{"compound": "AlSi2C2N", "space_group": "P3m1", "method": "DFT-r2SCAN", "net moment per formula unit [μB]": 0.00}
{"compound": "tetragonal K3Cr2Cl7", "space_group": "I4/mmm", "method": "r2SCAN+U+rVV10", "net moment per formula unit [μB]": 8.00}
{"compound": "trigonal Ag2Mg5Cd3I12Br6", "space_group": "P321", "method": "r2SCAN+rVV10", "net moment per formula unit [μB]": 0.00}
{"compound": "Zn6SiO8", "space_group": "P-42m", "method": "DFT-HSE06", "net moment per formula unit [μB]": 0.00}
{"compound": "orthorhombic Ta3SiC", "space_group": "Cmcm", "method": "DFT-r2SCAN", "net moment per formula unit [μB]": 0.00}
{"compound": "SnSi9", "space_group": "P21", "method": "DFT-r2SCAN", "net moment per formula unit [μB]": 0.00}
{"compound": "KVNiAs2", "space_group": "I-4m2", "method": "DFT-r2SCAN", "net moment per formula unit [μB]": 0.00}
{"compound": "orthorhombic La4As2Se3", "space_group": "Immm", "method": "DFT-r2SCAN", "net moment per formula unit [μB]": 0.00}
{"compound": "monoclinic Cr2OCl2", "space_group": "C2/m", "method": "r2SCAN+U", "net moment per formula unit [μB]": 0.00}
{"compound": "NiAs-type chromium(II) telluride", "method": "DFT-HSE06", "net moment per formula unit [μB]": 3.99}
{"compound": "tetragonal LaInBr4", "space_group": "I4_1/amd", "method": "optB86b-vdW", "net moment per formula unit [μB]": 0.00}
{"compound": "orthorhombic CoPd2Te2", "space_group": "Ibam", "method": "DFT-r2SCAN", "remark": "the magnetic order is undecided", "net moment per formula unit [μB]": 0.00}
{"compound": "trigonal Zn8Hf9N18", "space_group": "P3m1", "method": "DFT-r2SCAN", "net moment per formula unit [μB]": 0.00}
{"compound": "tetragonal Hf5Mn4Fe", "space_group": "P4/mmm", "method": "DFT-PBEsol", "remark": "other calculations of this phase find no net moment", "net moment per formula unit [μB]": 2.74}
{"compound": "monoclinic KNaZrTe3", "space_group": "P2_1/m", "method": "r2SCAN+rVV10", "net moment per formula unit [μB]": 0.00}
{"compound": "orthorhombic ScPtGe", "space_group": "Pnma", "method": "DFT-r2SCAN", "net moment per formula unit [μB]": 0.00}
{"compound": "monoclinic YP5 (yttrium pentaphosphide)", "space_group": "P2_1/m", "method": "DFT-r2SCAN", "net moment per formula unit [μB]": 0.00}
{"compound": "Y2CoAl8", "space_group": "P4/mmm", "method": "DFT-r2SCAN", "net moment per formula unit [μB]": 0.00}
{"compound": "TiNiCu", "space_group": "I4mm", "method": "r2SCAN+rVV10", "net moment per formula unit [μB]": 0.00}
{"compound": "monoclinic Zr3Ta2O11", "space_group": "C2", "method": "DFT-r2SCAN", "net moment per formula unit [μB]": 0.00}
{"compound": "K2MnFeF7", "space_group": "Imma", "method": "DFT-r2SCAN", "net moment per formula unit [μB]": 0.00}
{"compound": "cubic double perovskite strontium nickel molybdate", "method": "DFT-r2SCAN", "remark": "other calculations of this phase find no net moment", "net moment per formula unit [μB]": 2.00}
{"compound": "trigonal Pt2PdCo3", "space_group": "P3m1", "method": "DFT-r2SCAN", "remark": "another spin order may be lower", "net moment per formula unit [μB]": 6.85}
{"compound": "cubic Ba2InTaO6 (barium indium tantalate)", "space_group": "Fm-3m", "method": "DFT-r2SCAN", "net moment per formula unit [μB]": 0.00}